First-principles data

| Crystal | Space group | Functional | Remark | Result | expt. |
|---|---|---|---|---|---|
| MnCr₂SnO₆ | R3, #146 | r²SCAN+U | - | ω_max 678 cm⁻¹; highest LO phonon frequency at Γ 668 cm⁻¹; DOS-weighted average phonon frequency ωav 381 cm⁻¹; θD (from mean phonon frequency) 731 K; maximum phonon gap width Δω_max 30 cm⁻¹; vibrational energy at 0 K 70.8 meV/atom | - |
| AgMnInTe₃ | Cm, #8 | r²SCAN+rVV10 | - | ω_max 210 cm⁻¹; highest LO phonon frequency at Γ 210 cm⁻¹; DOS-weighted average phonon frequency ωav 111 cm⁻¹; θD (from mean phonon frequency) 212 K; maximum phonon gap width Δω_max 0 cm⁻¹; vibrational energy at 0 K 20.6 meV/atom | - |
| plattnerite (PbO₂) | - | r²SCAN | may be too low, without LO-TO splitting | ω_max 642 cm⁻¹ | - |
| SrMgZnF₆ | P3̄1c, #163 | r²SCAN | - | ω_max 529 cm⁻¹; highest LO phonon frequency at Γ 529 cm⁻¹; DOS-weighted average phonon frequency ωav 261 cm⁻¹; θD (from mean phonon frequency) 501 K; maximum phonon gap width Δω_max 0 cm⁻¹; vibrational energy at 0 K 48.6 meV/atom | - |
| ScRhSi | Pnma | r²SCAN | - | ω_max 402 cm⁻¹; DOS-weighted average phonon frequency ωav 226 cm⁻¹; θD (from mean phonon frequency) 434 K; maximum phonon gap width Δω_max 44 cm⁻¹; vibrational energy at 0 K 42.1 meV/atom; specific heat at constant volume at 298 K 0.381 J g⁻¹ K⁻¹ | - |
| Zn₅Al₂S₈ | I4̄m2, #119 | r²SCAN | - | ω_max 501 cm⁻¹; highest LO phonon frequency at Γ 501 cm⁻¹; DOS-weighted average phonon frequency ωav 237 cm⁻¹; θD (from mean phonon frequency) 455 K; maximum phonon gap width Δω_max 32 cm⁻¹; vibrational energy at 0 K 44.1 meV/atom | - |
| Rb₂MgTe₂ | Ibam, #72 | r²SCAN+rVV10 | - | ω_max 290 cm⁻¹; DOS-weighted average phonon frequency ωav 104 cm⁻¹; θD (from mean phonon frequency) 200 K; maximum phonon gap width Δω_max 85 cm⁻¹; vibrational energy at 0 K 19.4 meV/atom; specific heat at constant volume at 298 K 0.268 J g⁻¹ K⁻¹ | - |
| Cs₃Sb₂Br₉ | P3̄m1, #164 | r²SCAN+rVV10 | - | ω_max 211 cm⁻¹; DOS-weighted average phonon frequency ωav 79 cm⁻¹; θD (from mean phonon frequency) 151 K; maximum phonon gap width Δω_max 15 cm⁻¹; vibrational energy at 0 K 14.7 meV/atom; specific heat at constant volume at 298 K 0.252 J g⁻¹ K⁻¹ | - |
| BaTb₂S₄ | Pnma, #62 | r²SCAN+rVV10 | - | ω_max 335 cm⁻¹; highest LO phonon frequency at Γ 335 cm⁻¹; DOS-weighted average phonon frequency ωav 173 cm⁻¹; θD (from mean phonon frequency) 331 K; maximum phonon gap width Δω_max 11 cm⁻¹; vibrational energy at 0 K 32.1 meV/atom | - |
| CaAl₂Si₂O₈ | P3̄c1, #165 | r²SCAN | - | ω_max 1275 cm⁻¹; DOS-weighted average phonon frequency ωav 501 cm⁻¹; θD (from mean phonon frequency) 961 K; maximum phonon gap width Δω_max 107 cm⁻¹; vibrational energy at 0 K 93.2 meV/atom; specific heat at constant volume at 298 K 0.743 J g⁻¹ K⁻¹ | CaAl2Si2O8 (P-1): Debye temperature = 546 K (298 K, from elastic constants) |
| Sr₆YSc(BO₃)₆ | R3̄, #148 | r²SCAN | - | ω_max 1360 cm⁻¹; highest LO phonon frequency at Γ 1355 cm⁻¹; DOS-weighted average phonon frequency ωav 470 cm⁻¹; θD (from mean phonon frequency) 901 K; maximum phonon gap width Δω_max 248 cm⁻¹; vibrational energy at 0 K 87.4 meV/atom | - |
| LaNiSn | Pnma, #62 | r²SCAN | - | ω_max 186 cm⁻¹; DOS-weighted average phonon frequency ωav 115 cm⁻¹; θD (from mean phonon frequency) 221 K; maximum phonon gap width Δω_max 0 cm⁻¹; vibrational energy at 0 K 21.5 meV/atom; specific heat at constant volume at 298 K 0.230 J g⁻¹ K⁻¹ | - |
| Hf(SO4)2 | Pnma | r²SCAN | - | ω_max 1364 cm⁻¹; highest LO phonon frequency at Γ 1364 cm⁻¹; DOS-weighted average phonon frequency ωav 526 cm⁻¹; θD (from mean phonon frequency) 1010 K; maximum phonon gap width Δω_max 366 cm⁻¹; vibrational energy at 0 K 97.9 meV/atom | - |
| CuZnPtO₄ | Imma, #74 | r²SCAN | - | ω_max 666 cm⁻¹; highest LO phonon frequency at Γ 646 cm⁻¹; DOS-weighted average phonon frequency ωav 361 cm⁻¹; θD (from mean phonon frequency) 693 K; maximum phonon gap width Δω_max 0 cm⁻¹; vibrational energy at 0 K 67.2 meV/atom | - |
| Cu₂MgSiSe₂S₂ | C2, #5 | r²SCAN | - | ω_max 513 cm⁻¹; highest LO phonon frequency at Γ 513 cm⁻¹; DOS-weighted average phonon frequency ωav 213 cm⁻¹; θD (from mean phonon frequency) 408 K; maximum phonon gap width Δω_max 63 cm⁻¹; vibrational energy at 0 K 39.6 meV/atom | - |
| C4H7ClN2Na2O4S | Imma | r²SCAN+rVV10 | - | ω_max 3589 cm⁻¹; highest LO phonon frequency at Γ 3589 cm⁻¹; DOS-weighted average phonon frequency ωav 924 cm⁻¹; θD (from mean phonon frequency) 1772 K; maximum phonon gap width Δω_max 1501 cm⁻¹; vibrational energy at 0 K 171.8 meV/atom | - |